DFT results

* tetragonal PtAgCu$_2$ intermetallic [I$\bar{4}$m2]: r2SCAN cell volume per atom 14.0 A^3/atom